Calculated properties

Task: estimate the r2SCAN+rVV10 result for orthorhombic ZrCs2O3 (space group Cmce).
Answer: unit cell volume 1157 Å³ and number of formula units Z 8

Task: estimate the PBEsol result for ZnSiPAs (space group I212121).
Answer: unit cell volume 319.1 Å³ and number of atoms in the cell 16

Q: What does r2SCAN give for tetragonal Ti2PbSnO6 (space group I4mm)?
A: The unit cell volume (Z = 2) is 265.7 Å³ and the volume per atom is 13.29 Å³.

Task: estimate the PBEsol result for orthorhombic ZrSi3O8 (space group C222).
Answer: unit cell volume (Z = 2) 239.6 Å³